We ran r2SCAN meta-GGA on orthorhombic AgAuF₇ (Pnma) and found that its nearest-neighbour bond length d(Au–F) is 1.89 Å and its nearest-neighbour bond length d(Ag–F) is 2.02 Å. When TlZnInS3 (P21/m) is calculated with r²SCAN+rVV10, the nearest-neighbour bond length d(Zn–S) is 2.31 Å, the nearest-neighbour bond length d(In–S) is 2.59 Å and the nearest-neighbour bond length d(Tl–S) is 3.13 Å. When cubic Sc₇Sb (Fm-3m) is calculated with r2SCAN meta-GGA, the nearest-neighbour bond length d(Sc–Sb) is 3.24 Å and the Sc–Sc nearest-neighbor distance is 3.24 Å. We ran r²SCAN+rVV10 on rhombohedral K₃Ag₃Bi₂ (R-3m) and found that its nearest-neighbour bond length d(Ag–Bi) is 2.80 Å and its nearest-neighbour bond length d(K–Bi) is 3.54 Å. When monoclinic PbNiCo₃O₈ (C2/m) is calculated with r²SCAN+U, the nearest-neighbour bond length d(Co–O) is 1.85 Å, the nearest-neighbour bond length d(Ni–O) is 2.02 Å and the nearest-neighbour bond length d(Pb–O) is 2.21 Å. When tetragonal CuAuGa₂Se₄ (I-4) is calculated with r2SCAN meta-GGA, the nearest-neighbour bond length d(Cu–Se) is 2.42 Å, the nearest-neighbour bond length d(Ga–Se) is 2.43 Å and the nearest-neighbour bond length d(Au–Se) is 2.59 Å. When tetragonal Sc₅Zn₂Te (I4/mcm) is calculated with r2SCAN meta-GGA, the nearest-neighbour bond length d(Sc–Zn) is 2.79 Å and the nearest-neighbour bond length d(Sc–Te) is 2.96 Å. When monoclinic Mg₃MnPd₆ (P2₁/m) is calculated with r2SCAN meta-GGA, the nearest-neighbour bond length d(Mn–Pd) is 2.59 Å, the nearest-neighbour bond length d(Mg–Pd) is 2.61 Å and the Pd–Pd nearest-neighbor distance is 2.73 Å.